Formula; Space group; Theory; Electronic mean free path λ at T = 300 K weighted by contribution to the current [nm]; Magnitude of the current spin polarization [%]
Mn2Au5; C2/m; DFT (PBEsol); 17; 0.0